First-principles data

With r2SCAN, we obtain for La3YMg2 (#10) a magnetic moment of 0.00 μB/formula unit.
With PBEsol, we obtain for Fe5Co2Ni3 (#10) (remark: another spin order may be lower) a magnetic moment of 17.3 μB/formula unit.
Calculations on BiRu2O5 (P2/m) with r²SCAN+rVV10 (remark: the magnetic order is undecided) yield a magnetic moment of 0.38 μB/formula unit.
Calculations on V2Mn3CoGa2 (R3m) with revTPSS (remark: doubtful) yield a magnetic moment of 1.94 μB/formula unit.
Calculations on Mg32Si15Bi (#229) with r²SCANh yield a magnetic moment of 0.00 μB/formula unit.
Calculations on Mn2CrF6 (#14) with r²SCAN+rVV10 yield a magnetic moment of 0.00 μB/formula unit.
With r²SCAN+rVV10, we obtain for KPaO3 (Pm-3m) a magnetic moment of 0.00 μB/formula unit.
With PBE, we obtain for SrHf(BO3)2 (#148) a magnetic moment of 0.00 μB/formula unit.
With r2SCAN, we obtain for GeMoO2 (#166) a magnetic moment of 0.00 μB/formula unit.
Calculations on ZnCN2 (R3m) with r2SCAN yield a magnetic moment of 0.00 μB/formula unit.
With LDA, we obtain for NiCu (#164) a magnetic moment of 0.36 μB/formula unit.
With r2SCAN, we obtain for SrLaFeMoO6 (P21) a magnetic moment of 3.0 μB/formula unit.
With LDA+U, we obtain for GdOH (#129) (remark: other calculations of this phase find no net moment) a magnetic moment of 7.00 μB/formula unit.
Calculations on KNa3WO5 (#2) with r2SCAN yield a magnetic moment of 0.00 μB/formula unit.
With r2SCAN, we obtain for PtNi6Au (#123) (remark: another spin order may be lower) a magnetic moment of 4.84 μB/formula unit.
Calculations on V6FeSn (#200) with r2SCAN yield a magnetic moment of 0.00 μB/formula unit.